DFT results

According to r²SCAN+U, Cd1 F6 In1 V1 [C2] has a cell volume (18 atoms) of 312.7 Å³.